When IrRuYZr (F-43m) is calculated with r2SCAN meta-GGA, the 400–700 nm absorption cross section per volume of a sphere in water in the small-particle limit is 16 μm²/μm³ and the 700–1350 nm absorption cross section per volume of a sphere in water in the small-particle limit is 4.6 μm²/μm³.

We ran r2SCAN meta-GGA on Co$_{4}$Fe$_{3}$ (R3m) and found that its incompressibility is 197 GPa.

When O$_{6}$PbSbTa (P-31c) is calculated with r2SCAN meta-GGA, the electron effective mass m* is 0.53 m₀.

We ran r²SCAN + spin-orbit coupling on Al$_{9}$Fe$_{3}$Y (C2/m) and found that its spin magnetization is 0.29 T.

When Nb$_{2}$TaW$_{3}$ (P4/mmm) is calculated with SCAN, the E$_{f}$ is -0.04 eV per atom.

When Al$_{2}$CaP$_{4}$Sr$_{2}$ (C2/m) (at T = 300 K) is calculated with r2SCAN meta-GGA, the κ$_{ph}$ ∥ a is 3.0 W/m·K, the phonon thermal conductivity along b is 5.9 W/m·K and the c-axis lattice thermal conductivity is 2.6 W/m·K.

When CInLa$_{2}$Y (P4/mmm) is calculated with r2SCAN meta-GGA, the Fermi-level DOS projected onto La 5d orbitals (per eV per La atom) is 0.30, the Fermi-level DOS projected onto La 4f orbitals (per eV per La atom) is 0.041, the Fermi-level DOS projected onto Y 4d orbitals (per eV per Y atom) is 0.32, the Fermi-level DOS projected onto In 5s orbitals (per eV per In atom) is 0.005, the Fermi-level DOS projected onto In 5p orbitals (per eV per In atom) is 0.36 and the Fermi-level DOS projected onto C 2p orbitals (per eV per C atom) is 0.28.

We ran HSEsol on C15 NbCo2 (Fd-3m) (remark: in its own antiferromagnetic order) and found that its net magnetic moment μ is 0.00 Bohr magnetons per atom.

When AsSeY (I4/mmm) is calculated with r2SCAN meta-GGA, the R(450 nm) is 23 %, the R(550 nm) is 35 %, the R(633 nm) is 52 % and the R(650 nm) is 54 %.

We ran optB88-vdW on LaHfAs (P4/nmm) and found that its near-Fermi-level density of states (DOS, window half-width ≈ 0.2 eV) is 0.753 states/eV per atom.

When B$_{7}$BeOs$_{4}$ (P6$_{3}$mc) (non-spin-polarized) is calculated with r2SCAN meta-GGA, the volumetric mass density is 12.77 g/cm3, the cohesion energy is 6.83 eV per atom and the Fermi-level density of states is 0.192 per eV per atom.

We ran r2SCAN meta-GGA on InPSZn (R3m) and found that its band-gap shift per unit pressure is 31.2 meV/GPa, its computed bandgap volume deformation potential α$_{V}$ is -2.16 eV, its computed a$_{V}$ (lowest direct gap) is -2.16 eV and its bulk modulus B is 69.2 GPa.